| Crystal | Space group | Functional | Result |
|---|---|---|---|
| RhSnTe | P21/c | r²SCAN | unit-cell volume 271.3 Å³; number of formula units Z 4 |
| Li2WO4(IV) | - | r²SCAN | unit-cell volume (Z = 4) 287.7 Å³; volume per atom 10.28 Å³ |
| Ta2MoCN2 | Ama2, orthorhombic | HISS+SOC | unit-cell volume 265.0 Å³; number of formula units Z 4 |
| chalcopyrite CuInTe2 | - | r²SCAN | unit-cell volume 485.0 Å³; number of formula units Z 4 |
| TlAs2 | P6/mmm, hexagonal | r²SCAN | unit-cell volume 69.24 Å³; number of formula units Z 1 |
| MoIrZn | P4mm | AM05 | unit-cell volume (Z = 2) 85.00 Å³ |
| thortveitite-type Zn2V2O7 | - | r²SCAN | unit-cell volume (Z = 2) 266.6 Å³ |
| MgLa2ZrO6 | R-3, rhombohedral | r2SCAN+rVV10 | unit-cell volume (hexagonal axes) 391.4 Å³; number of atoms in the cell 30; volume per atom 13.05 Å³ |
| NdPd4As2 | P4_2/mnm, tetragonal | r²SCAN | unit-cell volume 245.0 Å³; number of atoms in the cell 14 |
| elpasolite Cs2KInF6 | - | HSE | unit-cell volume 818.0 Å³; number of atoms in the cell 40 |
| A15 Zr3Au | Pm-3n, cubic | OFR2 | unit-cell volume (8 atoms) 163.7 Å³; volume per atom 20.46 Å³ |
| Tl2Se3 | C2/c | r²SCAN | unit-cell volume (Z = 4) 577.2 Å³; volume per atom 28.86 Å³ |
| HfRuPtSi2 | I-4m2, tetragonal | PET-OMat-S (machine-learned potential) | unit-cell volume 156.5 Å³; number of atoms in the cell 10 |
| Sc4PdHg | P4/mmm | r2SCAN+rVV10 | unit-cell volume 128.8 Å³; number of atoms in the cell 6; volume per atom 21.47 Å³ |
| Ni3Cu | Imm2 | GGA-PBEsol | unit-cell volume (8 atoms) 84.81 Å³ |
| AgPbF6 | P4_2/m, tetragonal | r²SCAN | unit-cell volume (16 atoms) 199.7 Å³; volume per atom 12.48 Å³ |
| SrGa2H6 | R3m, rhombohedral | PET-MAD-S 1.6+D3(BJ) (machine-learned potential) | unit-cell volume (hexagonal axes, 27 atoms) 391.2 Å³ |
| Ta | Im-3m | GGA-PBE | unit-cell volume 36.63 Å³; number of atoms in the cell 2 |
| Ti3Pt2NiSi3 | P3m1, trigonal | r2SCAN+rVV10 | unit-cell volume 143.0 Å³; number of atoms in the cell 9 |
| Li4Ge2S5O | Cm, monoclinic | HSE | unit-cell volume (Z = 2) 434.6 Å³ |
| Li2GaBS4 | I-4 | r2SCAN+rVV10 | unit-cell volume (16 atoms) 275.5 Å³ |
| Os3Ge | P4/mmm, tetragonal | r²SCAN | unit-cell volume 55.76 Å³; number of formula units Z 1 |
| Ba3S2Se | P-3m1, trigonal | HSE | unit-cell volume (6 atoms) 203.9 Å³ |
| KEuTi2O6 | P4/mmm, tetragonal | r²SCAN | unit-cell volume (Z = 1) 117.0 Å³ |